Computed values

| compound | space group | functional | result |
|---|---|---|---|
| SnHfBr6 | C2/m | rev-vdW-DF2 | unit-cell volume (Z = 2) 529.3 Å³ |
| BSe | R-3m | PET-MAD-S 1.6+D3(BJ) (machine-learned potential) | unit-cell volume (hexagonal axes) 187.7 Å³; number of formula units Z 6 |
| BaCu2InSeS3 | Cm | MACE-MPA-0 (machine-learned potential) | volume of the unit cell (16 atoms) 384.6 Å³ |
| AgSe | C2/m | r2SCAN-L | volume of the unit cell (8 atoms) 179.4 Å³ |